Calculated properties

(010) O6 Sc1 Sr2 Zr1 surface in P21/c, t_film = 8.7 Å / HSE06 hybrid DFT / D(E) averaged from about 0.2 eV below to about 0.2 eV above EF 0.585 states/eV per atom
Al1 Ba1 Pd1 Si2 in I-4m2 / v2-sregTM / D(E) averaged from about 0.2 eV below to about 0.2 eV above EF 0.285 states/eV per atom
Au8 Rh1 in I4/mmm, +3% [001] uniaxial strain / r2SCAN meta-GGA / D(E) averaged from about 0.2 eV below to about 0.2 eV above EF 0.423 states/eV per atom / energy relative to the unstrained structure 1.787 meV/atom / uniaxial stress (tension positive) 1.628 GPa
Al2 Ru1 Y1 in Cmcm / r2SCAN meta-GGA / D(E) averaged from about 0.2 eV below to about 0.2 eV above EF 0.667 states/eV per atom
Mo1 Ni1 in Pmma / DFT-LDA / D(E) averaged from about 0.2 eV below to about 0.2 eV above EF 0.869 states/eV per atom
ZrPt3 in Pm-3m, on the lattice of LaPt3 / r2SCAN meta-GGA / D(E) averaged from about 0.2 eV below to about 0.2 eV above EF 0.262 states/eV per atom / mean magnitude of the group velocity on the Fermi surface 2.737 10⁵ m/s
Al4 Fe3 Mn1 in P4/mmm / DFT-LDA / D(E) averaged from about 0.2 eV below to about 0.2 eV above EF 1.002 states/eV per atom / spin polarisation in the vicinity of the Fermi level -49.12 % / Voigt–Reuss–Hill shear modulus 113.7 GPa / Young's modulus (Voigt–Reuss–Hill average) 285.4 GPa / elastic constant C11 300.0 GPa / elastic constant C12 137.4 GPa
C1 N1 Ti1 V1 in P4/nmm / vdW-DF-C09 / D(E) averaged from about 0.2 eV below to about 0.2 eV above EF 0.512 states/eV per atom
Zn3 Zr1 in P63/mmc / DFT (PBEsol) / D(E) averaged from about 0.2 eV below to about 0.2 eV above EF 0.411 states/eV per atom
Sn1 Zr3 in Pm-3m / DFT (PBEsol) / D(E) averaged from about 0.2 eV below to about 0.2 eV above EF 1.262 states/eV per atom / mean magnitude of the group velocity on the Fermi surface 3.111 10⁵ m/s
Ag4Zn in C2/m / AM05 / D(E) averaged from about 0.2 eV below to about 0.2 eV above EF 0.260 states/eV per atom
Hf2WN3 in Immm / DFT-LDA / D(E) averaged from about 0.2 eV below to about 0.2 eV above EF 0.339 states/eV per atom
Co2 Fe5 Ni1 in Cmm2, uniaxial ε_[100] = +2%, ε⊥ = 0 / r2SCAN meta-GGA / D(E) averaged from about 0.2 eV below to about 0.2 eV above EF 0.659 states/eV per atom / spin polarisation in the vicinity of the Fermi level -60.41 % / largest atomic spin magnetic moment 2.756 μ_B
As1 Cu3 Te4 in I-42m, under +1.5% shear between [110] and [001] / HSE06 hybrid DFT / D(E) averaged from about 0.2 eV below to about 0.2 eV above EF 0.129 states/eV per atom
Ca1 Ga2 Pd1 Pt1 in I-4m2 / r2SCAN meta-GGA / D(E) averaged from about 0.2 eV below to about 0.2 eV above EF 0.458 states/eV per atom / directionally averaged bare plasma frequency 4.692 eV / basal-plane Drude plasma energy ħω_p 4.485 eV / intraband plasma frequency ωp (E ∥ c) 5.080 eV / directionally averaged resistivity–mean free path product 13.84 10⁻¹⁶ Ω m² / ρλ perpendicular to the c-axis 13.02 10⁻¹⁶ Ω m²
V4SnB2Se in P-6m2 / LDA+U / D(E) averaged from about 0.2 eV below to about 0.2 eV above EF 0.562 states/eV per atom